At the DFT-r2SCAN level, K₂Cl₂O₄ (space group P4/nmm, No. 129) shows a total magnetic moment of 0.00 μB per formula unit. At the r²SCAN+rVV10 level, AgPoI (space group P4/nmm, No. 129) shows a magnetic moment of 0.00 μB per formula unit. According to r²SCAN+rVV10, vanadium(III) oxyfluoride (VOF) (space group Pmn2₁, No. 31) has a total magnetic moment of 2.00 μB/formula unit. According to DFT-r2SCAN, Eu2AlH6Cl (space group P-3m1) (remark: the magnetic order is undecided) has a net moment of 14.0 μB per formula unit. At the DFT-r2SCAN level, NbPO₄ (space group Cmcm, No. 63) shows a magnetic moment of 0.00 μB/formula unit. At the DFT-r2SCAN level, Ni₂Fe₃Th (space group P6/mmm, No. 191) shows a total spin moment of 8.08 μB/formula unit. According to DFT-r2SCAN, Pt2O3 (space group Cm) has a magnetic moment of 0.00 μB/formula unit. According to r²SCAN+U, V₅Mn₂O₈ (space group C2, No. 5) has a net moment per formula unit of 0.00 μB. At the EV93 level, FeZnO₂ (space group Pmmm, No. 47) shows a total spin moment per formula unit of 0.00 μB. According to DFT-PBE, CrNiCsCl₆ (space group F-43m, No. 216) has a total magnetic moment of 5.00 μB/formula unit. At the r²SCAN+rVV10 level, Pd2Se2S (space group Pmmn) shows a magnetic moment per formula unit of 0.00 μB. According to PW91, Ag₃Co (space group Pmm2, No. 25) (remark: another spin order may be lower) has a net moment of 1.75 μB per formula unit. At the DFT-r2SCAN level, Ca₃SnC₄N₈ (space group R3m, No. 160) shows a net moment per formula unit of 0.00 μB. According to HSEsol, TlNaSe₂ (space group R-3m, No. 166) has a magnetic moment per formula unit of 0.00 μB. At the DFT-r2SCAN level, Ni₃Ta₂ (space group I4/mmm, No. 139) shows a magnetic moment of 1.03 μB/formula unit. According to r²SCAN+rVV10, TiSrBaGeO₆ (space group Pmmm, No. 47) has a net magnetic moment of 0.00 μB per formula unit. At the HSEsol level, CuCdBS3 (space group Cm) shows a magnetic moment of 0.00 μB/formula unit. According to DFT-PBEsol, Ni₁₀Pd₄CoFe (space group C2/m, No. 12) (remark: another spin order may be lower) has a net magnetic moment of 11.78 μB/formula unit. At the DFT-r2SCAN level, Al₄AuPd (space group R-3m, No. 166) shows a net magnetic moment per formula unit of 0.00 μB. At the HSE06+D3 level, Cu2HgIn2S5 (space group C2221) shows a magnetic moment of 0.00 μB/formula unit. According to DFT-r2SCAN, GaNiMg₂O₆ (space group R3, No. 146) (remark: another spin order may be lower) has a net magnetic moment per formula unit of 1.0 μB. At the DFT-r2SCAN level, LaCo5Si3 (space group Cmcm) shows a total magnetic moment per formula unit of 0.00 μB. At the BEEF-vdW level, CuPd₃Fe (space group C2/m, No. 12) (remark: another spin order may be lower) shows a total magnetic moment of 3.63 μB per formula unit. At the DFT-r2SCAN level, CuCoSe4 (space group P2/m) shows a total spin moment of 0.00 μB/formula unit.